{"compound": "hexagonal magnesium diboride", "system": "[1-100], [11-20] shear strain component = +3%", "method": "WC", "lowest Γ-point phonon frequency excluding acoustic modes (imaginary reported as negative) [cm-1]": 339.3}
{"compound": "La3Zn2Sn", "space_group": "P-3m1", "method": "DFT (r2SCAN)", "density of states at the Fermi level [per eV per atom]": 0.86}
{"compound": "Sb2Te3/GeH vdW heterojunction", "method": "HSE06 with r2SCAN's spin-orbit shift", "calculated E_g(GeH) [eV]": 1.95, "calculated E_g(Sb2Te3) [eV]": 0.718}
{"compound": "MgSi2B12", "space_group": "Pnma", "system": "Al atom occupying a Si lattice site (Al_Si), 4c lattice site at (0.08, 0.25, 0.87) in reduced coordinates", "method": "hybrid DFT (HSE06)", "donor level (+1/0) above E_v [eV]": 0.42, "donor level (+1/0) below E_c [eV]": 2.22, "acceptor level (0/-1) above E_v [eV]": 1.09, "acceptor level (0/-1) below E_c [eV]": 1.54}
{"compound": "Fm-3m Ar(110) on Pna21 CdP2(100)", "method": "r2SCAN+rVV10", "interfacial work of separation [J m-2]": 0.154, "shortest nearest-neighbour distance across the interface [Å]": 3.20, "interface dipole Δ [eV]": -0.318}
{"compound": "RbZnScBr6", "space_group": "P312", "method": "r2SCAN+rVV10", "average electron effective mass [m0]": 2.20}
{"compound": "Ca5Si2P", "space_group": "I4/mcm", "method": "DFT (r2SCAN)", "mean atoms-in-molecules (AIM) charge on Ca [e]": 1.30, "mean atoms-in-molecules (AIM) charge on Si [e]": -1.96, "mean atoms-in-molecules (AIM) charge on P [e]": -2.24}
{"compound": "KTlCdGeTe4", "space_group": "I222", "method": "r2SCAN+rVV10", "average electron effective mass [m0]": 0.54}